Compound	Symmetry	System	Method	Remark	Result
Hf6NiGa2	P-62m	-	r2SCAN meta-GGA	-	calculated E_gap with SO coupling 0.00 eV
Mg4CdS5	I-4m2	at 600 K	r2SCAN meta-GGA	-	median velocity of phonons carrying heat along the best-conducting direction 2.1 km s⁻¹; median phonon scattering time for heat-carrying modes in the direction of best heat conduction 5.4 ps
La2O2(CN2)	P-3m1	holes	r2SCAN+SOC	-	thermoelectric power (TEP) at 600 K with doping of 1e+18 per cubic centimetre 849 uV/K; thermoelectric power (TEP) at 600 K with doping of 1e+19 per cubic centimetre 650 uV/K; thermoelectric power (TEP) at 600 K with doping of 1e+20 per cubic centimetre 452 uV/K; thermoelectric power (TEP) at 600 K with doping of 1e+21 per cubic centimetre 251 uV/K
V7Co6	R-3m	(10-11) surface, 11.9 Å film	DFT-LDA	doubtful: it includes the strain energy of another functional's geometry	surface energy γ 3.50 J m⁻²
Fm-3m PrH2(110) on R-3c GaBO3(10-14)	-	-	r2SCAN+rVV10 with HSE06 band edges	this method failed a lab check: a barrier's change between two metals on one substrate; 4f levels left out	n-SBH 1.45 eV; p-SBH 4.86 eV
Mg3N2	Ia-3	-	r2SCAN+rVV10	-	atomic volume 12.2 Å^3/atom
wurtzite SiC	-	mobile electrons	PBEsol on HSE06 bands	-	conductivity effective mass along a at room temperature 0.42 mₑ; transport effective mass in the c direction at room temperature 0.25 mₑ
GeSeF	C2/m	-	r2SCAN+rVV10 shifted to the HSE06 gap	-	calculated absorption onset relative to the band gap 0.55 eV; optical absorption coefficient for vertical transitions at a wavelength of 589 nm 0.00 per μm; photovoltaic efficiency limit of a 0.5 μm film from direct optical transitions 3.7 %